Th3ZrC4 (space group R-3m), (01-18) surface by r2SCAN (remark: on (01−18), next to C and Th) => barrier to splitting gaseous N2 in r2SCAN 0.47 eV, barrier to splitting adsorbed N2 in r2SCAN 0.87 eV, energy of N2's fragments side by side in r2SCAN -2.53 eV